Simulation summary

TiO2-II (Pbcn) / DFT-r2SCAN / self-trapped electron level depth: 0.79 eV / electron self-trapping energy: 0.24 eV / depth of the small electron polaron state localised on titanium: 0.79 eV
portlandite hydrated lime / r2SCAN+rVV10 / magnetization M: 0.00 μB/atom